r2SCAN meta-GGA run on alpha-Cu2P2O7(001) slab (space group C2/c), top layer Cu, then 2 O, from the bulk band edges finished: conduction band minimum below the vacuum level = 5.48 eV
DFT (PBEsol) run on Pb2HgF6 (space group Immm), (100) surface, 8.2 Å film finished: conduction band minimum below the vacuum level = 3.56 eV
HSE06+D3 run on VCl3 (space group P-31m), two-dimensional (2D) nanosheet, 2-layer stack finished: conduction band minimum below the vacuum level = 5.25 eV
r2SCAN meta-GGA run on ordered Cd0.5Zn0.5Se0.5S0.5(10-14) slab (space group R3m), top layer Zn, then Se, from the bulk band edges finished: conduction band minimum below the vacuum level = 4.99 eV